DFT results

SnTiO4 (P21/c) / MACE-MPA-0 (machine-learned potential) (remark: doubtful: the cell and its end members may not have kept one structure) / mixing energy relative to SnO2 and TiO2 in the Pa-3 structure: 5.161 meV/atom